monoclinic NaSbS2 in C2/c | rev-vdW-DF2 | unit cell volume 380.5 Å³ | number of atoms in the cell 16